Computed values

Compound  Symmetry  System  Functional  Maximum first-shell bond length around copper [Å]  Mean transverse normal strain [%]
NbCu2CoAl2  Pmma  -1% uniaxial strain along [010]  DFT-r2SCAN  3.090  0.396